First-principles data

YAl₄ (space group Imma); r2SCAN meta-GGA; stiffness matrix element C44: 52.3 GPa; stiffness matrix element C55: 49.4 GPa; stiffness matrix element C66: 68.4 GPa
BaCo₂Ga₂ (space group I4/mmm); PET-OMat-S (machine-learned potential); bulk modulus B0: 45 GPa
BaMg₅Bi₄ (space group P3̄m1), chromium dopant on a magnesium site, Wyckoff position 2d (1/3, 2/3, 0.2); r²SCAN+rVV10 with HSE06 band edges; zero-phonon line energy E_ZPL for capture of a hole by the defect with charge -1: 0.30 eV; relaxation energy E_rel (hole capture, initial charge -1): 0.14 eV; ⟨ħω⟩ (h⁺ capture, initial q = -1): 17 meV; lower-bound Huang-Rhys factor for capture of a hole by the defect with charge -1: 8.4; classical activation energy for non-radiative capture of a hole by the defect with charge -1: 0.05 eV
MnCu2Au6 (space group C2/m); r2SCAN meta-GGA; formation enthalpy: -0.10 eV per atom